Computed values

RbInTe [No. 63] was studied in r2SCAN+rVV10, where its CIE 1976 lightness equals 54, its CIELAB a* equals 0.00, its CIELAB b* equals -12 and its chroma C* equals 12. Within DFT-r2SCAN, TaVCo₂ [No. 123] is found to have a calculated band gap of 0.00 eV.